First-principles data

## PtH2Br2 in Cmmm
DFT (LDA) results
lowest optical phonon at the zone centre (negative if imaginary): 76.58 cm⁻¹